With r2SCAN+rVV10, we obtain for monoclinic Ba<sub>4</sub>IrBr<sub>4</sub> (C2/m) an energy above hull of 22 meV/atom, a cohesive energy of 4.25 eV/atom, a states at Fermi level of 0.37 per eV per atom, an unenhanced Sommerfeld coefficient of 7.83 mJ/(mol K²), a density of 5.46 g/cm³ and a formation energy with spin-orbit coupling of -1.747 eV/atom.
Calculations on trigonal Ac<sub>3</sub>ZnFe<sub>2</sub>O<sub>9</sub> (P-3m1) with r2SCAN+U yield an energy above hull of 12 meV/atom, a states at Fermi level of 0.11 per eV per atom, an unenhanced Sommerfeld coefficient of 3.8 mJ/(mol K²), a density of 8.87 g/cm³ and a formation energy with spin-orbit coupling of -2.747 eV/atom.
Calculations on Y12Ni5Al (Immm) with DFT-r2SCAN yield an energy above hull of 0.0 meV/atom, a cohesive energy of 4.52 eV/atom, a states at Fermi level of 0.93 per eV per atom, an unenhanced Sommerfeld coefficient of 39.4 mJ/(mol K²) and a density of 5.20 g/cm³.
Calculations on monoclinic KH<sub>2</sub>PO<sub>3</sub>S (Cm) with DFT-r2SCAN yield an isochoric heat capacity (50 K) of 33.6 J/(mol K), an isochoric heat capacity (100 K) of 63.2 J/(mol K), an isochoric heat capacity (200 K) of 95.2 J/(mol K), an isochoric heat capacity (298 K) of 117.6 J/(mol K), an isochoric heat capacity (600 K) of 156.0 J/(mol K) and an isochoric heat capacity (1000 K) of 176.8 J/(mol K).
With PET-MAD, harmonic, at constant volume, on a structure that the potential relaxed and DFT didn't, we obtain for monoclinic Hf<sub>2</sub>Te<sub>5</sub> (P2<sub>1</sub>/m) a harmonic heat capacity at 298 K by a learned potential of 170.8 J/(mol K).
With DFT-r2SCAN, we obtain for TmNi4Cd (F-43m) an energy above hull of 0.0 meV/atom, a states at Fermi level of 0.66 per eV per atom, an unenhanced Sommerfeld coefficient of 9.30 mJ/(mol K²) and a density of 10.37 g/cm³.
With DFT-r2SCAN, we obtain for tetragonal Nb<sub>4</sub>NiP (P4/mcc) a vibrational entropy (50 K) of 9.0 J/(mol K), a vibrational entropy (100 K) of 45.0 J/(mol K), a vibrational entropy (200 K) of 117.0 J/(mol K), a vibrational entropy (298 K) of 169.2 J/(mol K), a vibrational entropy (600 K) of 268.8 J/(mol K) and a vibrational entropy (1000 K) of 344.4 J/(mol K).
With r2SCAN+U, we obtain for orthorhombic Cs<sub>2</sub>CoSiO<sub>4</sub> (Cmc2<sub>1</sub>) a vibrational entropy (50 K) of 36.8 J/(mol K), a vibrational entropy (100 K) of 87.2 J/(mol K), a vibrational entropy (200 K) of 165.6 J/(mol K), a vibrational entropy (298 K) of 222.4 J/(mol K), a vibrational entropy (600 K) of 342.4 J/(mol K) and a vibrational entropy (1000 K) of 439.2 J/(mol K).
Calculations on BaIr2Ge2 (Fddd) with DFT-r2SCAN yield an energy above hull of 44 meV/atom, a cohesive energy of 5.47 eV/atom, a states at Fermi level of 0.41 per eV per atom, an unenhanced Sommerfeld coefficient of 4.80 mJ/(mol K²), a density of 10.21 g/cm³ and a formation energy with spin-orbit coupling of -0.640 eV/atom.
With DFT-r2SCAN, we obtain for triclinic CrV<sub>3</sub>S<sub>6</sub> (P-1) an energy above hull of 39 meV/atom, a cohesive energy of 4.67 eV/atom, a states at Fermi level of 0.27 per eV per atom, an unenhanced Sommerfeld coefficient of 6.3 mJ/(mol K²) and a density of 3.88 g/cm³.
With DFT-r2SCAN, we obtain for cubic Sc<sub>2</sub>RuPt (Fm-3m) an energy above hull of 16 meV/atom, a cohesive energy of 6.03 eV/atom, a states at Fermi level of 0.23 per eV per atom, an unenhanced Sommerfeld coefficient of 2.16 mJ/(mol K²), a density of 9.54 g/cm³ and a formation energy with spin-orbit coupling of -1.017 eV/atom.
With DFT-r2SCAN, we obtain for Cu<sub>5</sub>Sn<sub>4</sub> with 1/12 of the Sn sublattice occupied by In a volume change on forming from the elements of -6.14 %, a heat of formation of -0.0349 eV/atom and an energy above competing phases of 0.0120 eV/atom.
Calculations on tetragonal Sr<sub>3</sub>Ge<sub>2</sub>O<sub>7</sub> (I4/mmm) with DFT-r2SCAN yield a vibrational entropy (50 K) of 11 J/(mol K), a vibrational entropy (100 K) of 55 J/(mol K), a vibrational entropy (200 K) of 160 J/(mol K), a vibrational entropy (298 K) of 247 J/(mol K), a vibrational entropy (600 K) of 432 J/(mol K) and a vibrational entropy (1000 K) of 578 J/(mol K).
With PBEsol+DMFT, we obtain for orthorhombic FeCoPtMn<sub>5</sub> (Pmm2) (with the lattice vectors of FeCoPtNi<sub>5</sub>) an electronic heat capacity coefficient γ of 89.44 mJ/(mol K²).
Calculations on cubic NiRhZnIn (F-43m) with DFT-r2SCAN yield an energy above hull of 75 meV/atom, a cohesive energy of 3.80 eV/atom, a states at Fermi level of 0.51 per eV per atom, an unenhanced Sommerfeld coefficient of 4.84 mJ/(mol K²) and a density of 9.95 g/cm³.
With DFT-r2SCAN, we obtain for triclinic Mg<sub>2</sub>Ag<sub>6</sub>Ga<sub>3</sub> (P-1) an energy above hull of 32 meV/atom, a cohesive energy of 2.71 eV/atom, a states at Fermi level of 0.24 per eV per atom, an unenhanced Sommerfeld coefficient of 6.3 mJ/(mol K²) and a density of 7.75 g/cm³.